DFT results

Cu2HgSiS2Se2 in Fmm2, no. 42, (110) facet, film 5.6 angstroms in thickness
functional: DFT-HSE06
surface ionization energy: 6.5 eV

SrRh2(P2O7)2 in P-1, no. 2, (010) facet, half a layer of SrRh termination above O, from the bulk band edges
functional: DFT-HSE06
surface ionization energy: 5.2 eV

Bi2Sb4STe8 in Cm, no. 8, two-dimensional structure, 1L
functional: DFT (LDA)
surface ionization energy: 5.3 eV

MnNbO4 in C2/m, (001) surface, ending in O over O and MnO, from the bulk band edges
functional: r²SCAN+U
surface ionization energy: 5.9 eV

TlEuMo2O8 in P4/nnc, (201) surface, ending in O (out of Mo2O2) over Tl (out of TlEu), O, half a plane of Mo2O2, O, O, Eu (out of TlEu), O, O, O, Mo2O (out of Mo2O2) and O, from the bulk band edges
functional: DFT-HSE06
surface ionization energy: 8.1 eV

monoclinic dibarium magnesium disilicate, (110) facet, O termination above O and Si, from the bulk band edges
functional: DFT-HSE06
surface ionization energy: 7.2 eV

Ba2ZnGe2O7 in P-42_1m, no. 113, (100) facet, O termination above Ba, from the bulk band edges
functional: DFT-r2SCAN
surface ionization energy: 6.7 eV

NaBiTe2 in Fd-3m, no. 227, (100) facet
functional: r²SCAN+rVV10
surface ionization energy: 5.1 eV

Sr2B2O5 in P21/c, (001) surface, ending in O over O and B, from the bulk band edges
functional: DFT-r2SCAN
surface ionization energy: 5.9 eV

LiGaSe2 in P41212, (100) surface
functional: r²SCAN+rVV10
surface ionization energy: 6.4 eV

ordered ZnTe0.5S0.5 in Cm, no. 8, (010) facet, Zn2TeS termination above Zn2TeS, from the bulk band edges
functional: DFT-r2SCAN
surface ionization energy: 5.4 eV

OsBiSe in P21/c, (010) surface, 6.4 Å film
functional: DFT-HSE06
surface ionization energy: 4.8 eV

ordered BaHf0.75Ti0.25O3 in Amm2, no. 38, (100) facet, BaO termination above HfO2, BaO, HfO2, BaO and HfO2, from the bulk band edges
functional: DFT-r2SCAN
surface ionization energy: 3.9 eV

C9H10AgNO3 in P2_1, no. 4, (001) facet, 2 H termination above O, from the bulk band edges
functional: r²SCAN+rVV10
surface ionization energy: 5.2 eV

Sr2Cu2CoO2Se2 in I4/mmm, (001) surface, ending in half a plane of Cu over Se, from the bulk band edges
functional: DFT-r2SCAN
surface ionization energy: 5.0 eV

chalcopyrite magnesium silicon arsenide in I-42d, no. 122, (001) facet, half a layer of As termination above MgSi, from the bulk band edges
functional: DFT-r2SCAN
surface ionization energy: 5.5 eV

yttrium vanadate in I4_1/amd, no. 141, (100) facet
functional: r²SCAN+rVV10
surface ionization energy: 7.6 eV

chalcopyrite magnesium silicon nitride, (110) facet
functional: DFT-r2SCAN
surface ionization energy: 5.5 eV

BaAgTeF in P4/nmm, no. 129, (101) facet, Te termination above AgF, from the bulk band edges
functional: DFT-HSE06
surface ionization energy: 5.1 eV

Gd3NbO7 in P-1, (010) surface, ending in half a plane of O over 2 O, 2 Gd, 2 Gd, 2 O, 2 O and 2 O, from the bulk band edges
functional: DFT-HSE06
surface ionization energy: 6.5 eV

Ca2Fe7O11 in C2/m, no. 12, (110) facet, O (out of FeO2) termination above Fe, from the bulk band edges
functional: DFT-r2SCAN
surface ionization energy: 3.7 eV

Mg2SnGeP4 in I-4, (101) surface, ending in half a plane of P over Mg, from the bulk band edges
functional: DFT-r2SCAN
surface ionization energy: 5.6 eV

BaGe(AsO4)2 in C2/m, no. 12, (001) facet, half a layer of Ba termination above O, from the bulk band edges
functional: DFT-r2SCAN
surface ionization energy: 4.5 eV

chromium thiochloride, two-dimensional structure
functional: TM
remark: doubtful
ionization energy: 6.6 eV